DFT results

| formula | method | remark | static permittivity of the film along the normal |
|---|---|---|---|
| P21/c ZrO2(110) on Fm-3m Au(100) | r2SCAN+rVV10 | this method missed its lab check | 20.9 |
| monolayer WSe2 covered by rhombohedral Ga2O3(0001) | r2SCAN+rVV10 | this method missed its lab check | 17.8 |
| C2/c Ta2O5(100) on P42/mnm MoO2(101) | r2SCAN+rVV10 | this method missed its lab check | 28.1 |